First-principles data

When BiMn₂Cl₈ (P1̄, triclinic) is calculated with DFT-HSE06, the calculated band gap of the monolayer is 0.57 eV.

When ZnSb₂Te (R3m, rhombohedral) is calculated with r2SCAN+rVV10, the calculated band gap of the monolayer is 0.64 eV and the calculated monolayer direct band gap is 0.76 eV.

When SbPO4 (P21/m) is calculated with DFT-HSE06, the calculated band gap of the monolayer is 5.85 eV.

We ran DFT-HSE06 on K₂Sn(SH)₆ (R3̄, rhombohedral) and found that its calculated band gap of the monolayer is 3.80 eV.

We ran r2SCAN+rVV10 on scandium oxyiodide (C2/m, monoclinic) and found that its calculated band gap of the monolayer is 2.32 eV, its calculated monolayer direct band gap is 2.41 eV and its calculated E_g (monolayer, with SOC) is 2.20 eV.

When CaBiS2F (P4/nmm) is calculated with DFT-HSE06, the calculated band gap of the monolayer is 1.16 eV.

We ran DFT-HSE06 on AcIF₂ (P3̄m1, trigonal) and found that its calculated band gap of the monolayer is 5.56 eV.

We ran DFT-HSE06 on yttrium oxynitrate (Aem2, orthorhombic) and found that its calculated band gap of the monolayer is 4.78 eV.

We ran r2SCAN+rVV10 on Pd₂TiTe₃ (P2₁/m, monoclinic) and found that its calculated band gap of the monolayer is 0.00 eV.

We ran DFT-HSE06 on cerium tetrabromide (C2/m, monoclinic) and found that its calculated band gap of the monolayer is 2.16 eV.

We ran DFT-HSE06 on thallous sulfide (P31m, trigonal) and found that its calculated band gap of the monolayer is 2.02 eV.

When Sb₂SiTe₄ (R3̄m, rhombohedral) is calculated with DFT-HSE06, the calculated band gap of the monolayer is 0.84 eV.

We ran r2SCAN+rVV10 on Na₂TcI₈ (C2/m, monoclinic) and found that its calculated band gap of the monolayer is 1.28 eV, its calculated monolayer direct band gap is 1.28 eV and its calculated E_g (monolayer, with SOC) is 1.18 eV.